Simulation summary

compound & symmetry & functional & result \\
\hline
Rh$_{3}$Ir & #123 & DFT-LDA & unit cell volume (Z = 1) 53.52 Å³ \\
CoCa$_{3}$O$_{4}$ & #217 & r2SCAN meta-GGA & unit cell volume 807.0 Å³; number of formula units Z 8 \\
C$_{4}$H$_{7}$BrClNS$_{2}$ & #9 & PET-MAD-S 1.6 (machine-learned potential) & unit cell volume (Z = 4) 882.5 Å³ \\
Ge$_{4}$Sn & #12 & DFT (PBEsol) & unit cell volume 501.3 Å³; number of formula units Z 4 \\